Calculated properties

Formula; Space group; Case; Functional; Result
Na3Ca3IO8; R-3m, No. 166; -; r²SCAN; volume 14.4 A^3/atom
Sr3CaAg4; Pm; -; r²SCAN; Fermi-level density of states 0.53 per eV per atom
C8H20ClLiO8; C2/c, No. 15; -; r2SCAN+rVV10; "distance to the convex hull 428 meV per atom; cohesive energy (E_coh) 3.93 eV/atom; calculated density 1.49 g/cm3"
C26H38CuN4O8; P1, No. 1; -; r2SCAN+rVV10; "average Bader charge of N -1.33 e; average Bader charge of H 0.05 e; average Bader charge of Cu 1.21 e; average Bader charge of C 0.47 e; average Bader charge of O -1.24 e"
Cu2CdSiSe4; Pmn21, No. 31; Cu vacancy, at the chemical potential limit most favorable to the defect; r2SCAN with HSE06 band edges; "defect formation energy of the 0 charge state for EF at the valence band edge 0.72 eV; defect formation energy of the -1 charge state for EF at the valence band edge 0.79 eV"
ZnIn4Sn; P21/c, No. 14; -; r²SCAN; DOS at EF with SOC 0.40 per eV per atom
K2Sc2Se3; R-3m, No. 166; -; r²SCAN; volume 28.9 A^3/atom
CaBi2RhO6; P21/c, No. 14; -; r²SCAN; volume 13.7 A^3/atom